At the LAK level, Cu3RhCo2Al6 in Cmmm (remark: doubtful; another spin order may be lower) shows a magnetic moment per formula unit of 2.00 μB.
According to r²SCAN, CdZn2O3 in Cmc21, #36 has a magnetic moment of 0.00 μB/formula unit.
According to r²SCAN, Li2InPb2 in I4/mmm has a total spin moment per formula unit of 0.00 μB.
According to r²SCAN+U+rVV10, Fe3TaO7 in R-3m, #166 (remark: the magnetic order is undecided) has a net magnetic moment of 5.00 μB per formula unit.
According to GGA-PBEsol, Zr4CrN5 in R-3m, #166 (remark: another spin order may be lower) has a magnetic moment of 1.93 μB/formula unit.
At the r²SCAN+rVV10 level, KEuHgSb in F-43m, #216 shows a net magnetic moment of 7.0 μB/formula unit.
At the r²SCAN level, CoCu2 in Cmcm, #63 (remark: other calculations of this phase find no net moment) shows a total spin moment of 1.83 μB/formula unit.
According to r²SCAN, Rb2KRuO4 in C2, #5 has a magnetic moment of 0.00 μB/formula unit.
According to rMS-RPBEl, Fe6GaIn in P4/mmm, #123 (remark: another spin order may be lower) has a total magnetic moment of 14.35 μB/formula unit.
At the r²SCAN level, Eu2BiSb2 in Immm (remark: another spin order may be lower) shows a net magnetic moment of 13.69 μB per formula unit.
At the HSE level, Ti2FeN in R-3m, #166 (remark: other calculations of this phase find no net moment) shows a total magnetic moment of 1.33 μB/formula unit.
At the r²SCAN level, sodium orthosilicate (Na4SiO4) in P-1, #2 shows a total magnetic moment per formula unit of 0.00 μB.
At the r²SCAN level, DyCu2S2I in P-3m1, #164 (remark: 4f moments left out) shows a total spin moment per formula unit of 0.00 μB.
According to r²SCAN, Zr3SiO8 in I-42m, #121 has a total magnetic moment per formula unit of 0.00 μB.
According to r²SCAN, Ca4PtAu2Pb in I4/mmm, #139 has a total spin moment per formula unit of 0.00 μB.
At the DFT-LDA level, FeCo3Al2 in P4/mmm, #123 shows a total spin moment per formula unit of 4.99 μB.
According to r²SCAN, Cu7O4 in R-3m, #166 (remark: the magnetic order is undecided) has a net magnetic moment of 0.85 μB per formula unit.
At the r²SCAN level, Ta4Ni2N in Fd-3m shows a magnetic moment of 0.00 μB/formula unit.
According to r²SCAN+rVV10, Cd2Zn3S5 in R3m has a magnetic moment of 0.00 μB per formula unit.
At the r²SCAN level, ZrCo2Ag in Fm-3m, #225 shows a net magnetic moment of 0.00 μB per formula unit.
At the GGA-PBE level, L11 CoPt shows a net magnetic moment of 2.10 μB/formula unit.
At the GGA-PBE level, LiMnAsO4 in Pnma (remark: not the ground state) shows a total magnetic moment per formula unit of 5.00 μB.
According to r²SCAN, V12NiAl3 in Pmmm has a net magnetic moment of 0.50 μB per formula unit.
At the r²SCAN level, cubic scandium oxide shows a magnetic moment of 0.00 μB/formula unit.